Simulation summary

Ca6Se3S2 in C2/m; MS0; computed bandgap energy: 0.9 eV
La2SeSF2 in P4mm; r2SCAN; enthalpy of formation: -3.4 eV atom⁻¹
La8As3PS4 in R-3m; r2SCAN+rVV10 (remark: metallic, and in good metals electrons carry most of the heat); K/G: 1.74; longitudinal acoustic velocity: 4.95 km s⁻¹; transverse wave speed cT: 2.83 km s⁻¹; average speed of sound: 3.14 km s⁻¹; Debye characteristic temperature: 311 K; κ_min: 0.65 W/m-K
In2GaAlTe4 in C2, holes; HSE06 with spin–orbit coupling; Seebeck coefficient at 900 K and a carrier concentration of 1e+18 cm⁻³: -123 uV/K; Seebeck coefficient at 900 K and a carrier concentration of 1e+19 cm⁻³: 342 uV/K; Seebeck coefficient at 900 K and a carrier concentration of 1e+20 cm⁻³: 292 uV/K; Seebeck coefficient at 900 K and a carrier concentration of 1e+21 cm⁻³: 121 uV/K